We ran LDA on Cu3Au-type ZrIr<sub>3</sub> and found that its cell volume V (4 atoms) is 60.26 Å³. When Hg<sub>3</sub>STe<sub>2</sub> (P3m1, trigonal) is calculated with r2SCAN, the cell volume V is 194.1 Å³ and the number of formula units Z is 1. We ran PBEsol on Rb4HfSe4 (P-43m) and found that its cell volume V (Z = 1) is 330.1 Å³. We ran PBEsol on RbNa<sub>5</sub> (P-3m1, trigonal) and found that its cell volume V (Z = 1) is 264.7 Å³. When rutile SnO<sub>2</sub> (P4<sub>2</sub>/mnm, tetragonal) is calculated with PBE, the cell volume V is 74.98 Å³ and the number of formula units Z is 2. We ran PET-OMat-S (machine-learned potential) on Ti4FeAl5 (P4/mmm) and found that its cell volume V (10 atoms) is 153.7 Å³. We ran PBEsol on TaNb<sub>2</sub>VN<sub>4</sub> (P-6m2, hexagonal) and found that its cell volume V is 80.99 Å³ and its number of atoms in the cell is 8. When Y<sub>2</sub>Ir<sub>9</sub>B<sub>6</sub> (P6/mmm, hexagonal) is calculated with r2SCAN, the cell volume V is 234.3 Å³ and the number of atoms in the cell is 17. We ran r2SCAN on ErWO<sub>4</sub>Cl (C2/m, monoclinic) and found that its cell volume V is 474.9 Å³ and its number of atoms in the cell is 28. We ran PBEsol on beta-Ge<sub>3</sub>N<sub>4</sub> (P6<sub>3</sub>/m, hexagonal) and found that its cell volume V (14 atoms) is 173.4 Å³ and its volume per atom is 12.39 Å³. When MgZnTe<sub>2</sub> (P3m1, trigonal) is calculated with LDA, the cell volume V is 121.1 Å³, the number of formula units Z is 1 and the volume per atom is 30.26 Å³. We ran PET-MAD-S 1.6 (machine-learned potential) on BaTa<sub>2</sub>S<sub>6</sub> (C2/m, monoclinic) and found that its cell volume V (18 atoms) is 483.4 Å³. We ran PBEsol on Hf4ZrC5 (I4/m) and found that its cell volume V is 246.5 Å³ and its number of formula units Z is 2. We ran PBEsol on SrCaSnP<sub>2</sub> (Cmc2<sub>1</sub>, orthorhombic) and found that its cell volume V (20 atoms) is 519.7 Å³. We ran rVV10 on C<sub>20</sub>F<sub>18</sub> (C2, monoclinic) and found that its cell volume V is 849.7 Å³ and its number of atoms in the cell is 76. When B20 NiSi is calculated with PET-MAD-S 1.6 (machine-learned potential), the cell volume V (Z = 4) is 89.34 Å³. When Ca<sub>2</sub>AlGaN<sub>2</sub> (P4mm, tetragonal) is calculated with r2SCAN, the cell volume V is 95.49 Å³ and the number of formula units Z is 1. We ran r2SCAN on YHfGe (P4/nmm, tetragonal) and found that its cell volume V is 136.9 Å³ and its number of atoms in the cell is 6. When IrSbAs (P2<sub>1</sub>/c, monoclinic) is calculated with r2SCAN, the cell volume V is 240.0 Å³ and the number of formula units Z is 4. We ran revPBE+D3(BJ) on Sb4As2PNF2 (Cm) and found that its cell volume V (20 atoms) is 402.0 Å³ and its volume per atom is 20.10 Å³. We ran r2SCAN on AgPtAsO6 (P-31c) and found that its cell volume V (18 atoms) is 203.2 Å³. When KSr<sub>3</sub>IrO<sub>6</sub> (R-3c, rhombohedral) is calculated with r2SCAN, the cell volume V (hexagonal axes, 66 atoms) is 980.1 Å³ and the volume per atom is 14.85 Å³. When Ta2NbMoP4 (P3m1) is calculated with r²SCAN+SOC, the cell volume V (8 atoms) is 123.8 Å³. We ran PBEsol on Ag4Ta3NbO12 (Im-3m) and found that its cell volume V is 493.4 Å³, its number of formula units Z is 2 and its volume per atom is 12.34 Å³.